At the r²SCAN level, La₉Ga₄ intermetallic [I4/m] shows a reflectance (450 nm) of 62 %, a reflectance (550 nm) of 62 %, a reflectance (633 nm) of 61 % and a reflectance (650 nm) of 61 %.
According to r²SCAN, Sr₂Mg₃InSn₄ intermetallic [P4̄m2] has a reflectance (450 nm) of 63 %, a reflectance (550 nm) of 52 %, a reflectance (633 nm) of 53 % and a reflectance (650 nm) of 52 %.
At the r²SCAN level, NbGaGe (niobium gallium germanide) [Cmcm] shows a reflectance (450 nm) of 48 %, a reflectance (550 nm) of 50 %, a reflectance (633 nm) of 50 % and a reflectance (650 nm) of 49 %.
According to r²SCAN, LaRhCu₂ intermetallic [Pmmn] has a reflectance (450 nm) of 50 %, a reflectance (550 nm) of 51 %, a reflectance (633 nm) of 52 % and a reflectance (650 nm) of 53 %.